DFT results

When WMo2S4Se2 in P3m1, no. 156 is calculated with GGA-PBE, the m_h* (harmonic average over directions) is 0.929 m₀.
We ran GGA-PBE on GaAl2N3 in I4/mmm, no. 139 and found that its m_h* (harmonic average over directions) is 0.754 m₀.
When Al3AsSb2 in P3m1, no. 156 (+3% uniaxial strain along [0001]) is calculated with GGA-PBEsol, the m_h* (harmonic average over directions) is 0.164 m₀, the E_strain is 7.388 meV per atom and the uniaxial tensile stress (negative in compression) is 2.949 GPa.
When ScGaN2 in R-3m, no. 166 is calculated with GGA-PBE, the m_h* (harmonic average over directions) is 0.644 m₀.
We ran LDA on Al4AsP3 in P-4m2 and found that its m_h* (harmonic average over directions) is 0.325 m₀.
When NaNCO in R3m, no. 160 (at 5 GPa) is calculated with GGA-PBEsol, the m_h* (harmonic average over directions) is 2.026 m₀, the elastic tensor component C11 is 58.13 GPa, the elastic tensor component C12 is 35.10 GPa, the elastic tensor component C13 is 47.61 GPa and the elastic tensor component C33 is 153.5 GPa.
When In3AlP2As2 in Cm, no. 8 is calculated with GGA-PBEsol, the m_h* (harmonic average over directions) is 0.108 m₀.
We ran rSCAN on ZrSiC2 in P3m1, no. 156 (+1.2% uniaxial strain along [11-20]) and found that its m_h* (harmonic average over directions) is 0.318 m₀.
When Zn5S3Se2 in R3m (+4.5% shear strain between [11-20] and [1-100]) is calculated with LDA, the m_h* (harmonic average over directions) is 0.350 m₀.
When Sn2ZrTiO6 in Fm-3m, no. 225 is calculated with PW91, the m_h* (harmonic average over directions) is 0.381 m₀.
When Cd2SSe in P-4m2, no. 115 (+1% uniaxial strain along [001]) is calculated with AM05, the m_h* (harmonic average over directions) is 0.205 m₀, the E_strain is 0.110 meV per atom and the uniaxial tensile stress (negative in compression) is 0.247 GPa.
We ran SCAN on Ca2TiSnO6 in P4mm (remark: doubtful) and found that its m_h* (harmonic average over directions) is 1.562 m₀.
We ran r²SCAN on GaAl2PAs2 in I-4m2 and found that its m_h* (harmonic average over directions) is 0.251 m₀.
We ran revPBE on NaLi2Sc3N3Cl3 in Cm (remark: doubtful) and found that its m_h* (harmonic average over directions) is 4.913 m₀.
When wurtzite GeC in P63mc, no. 186 (at 4.5 GPa) is calculated with WC, the m_h* (harmonic average over directions) is 0.464 m₀.
We ran LDA on c-BAs (+4.5% uniaxial strain along [111]) and found that its m_h* (harmonic average over directions) is 0.245 m₀.